Q: What does r2SCAN give for monoclinic SrIrO3 (strontium iridium oxide) (#15)?
A: The ΔHf is -1.79 eV atom⁻¹.

Task: estimate the r2SCAN result for monoclinic FeB2 (iron boride) (#11).
Answer: ΔHf -0.11 eV atom⁻¹

Task: estimate the r2SCAN result for orthorhombic VRhIrPt intermetallic (#47).
Answer: ΔHf -0.48 eV atom⁻¹

Q: What does SevenNet-0 (machine-learned potential) give for CuCd (Pnma)?
A: The ΔHf is 0.06 eV atom⁻¹.

Task: estimate the r2SCAN result for trigonal TiMn3Ga2C2 (titanium manganese gallium carbide) (#156).
Answer: ΔHf -0.31 eV atom⁻¹

Q: What does LDA give for tetragonal Ti7Bi intermetallic (#139) (remark: doubtful: it includes the strain energy of another functional's geometry)?
A: The ΔHf is -0.03 eV atom⁻¹.

Q: What does PBEsol give for tetragonal RuPt2 intermetallic (#139)?
A: The ΔHf is 0.15 eV atom⁻¹.

Q: What does r2SCAN give for a randomly mixed alloy of Ca2GaAlO5 (#46)?
A: The ΔHf is -2.97 eV atom⁻¹.